Calculated properties

We ran r²SCAN with spin–orbit coupling on holes in MgGa2SiN4 [I-42m] and found that its Seebeck coefficient S at T = 600 K and doping concentration 1e+18 cm⁻³ is 765 μV/K, its Seebeck coefficient S at T = 600 K and doping concentration 1e+19 cm⁻³ is 567 μV/K, its Seebeck coefficient S at T = 600 K and doping concentration 1e+20 cm⁻³ is 375 μV/K and its Seebeck coefficient S at T = 600 K and doping concentration 1e+21 cm⁻³ is 210 μV/K.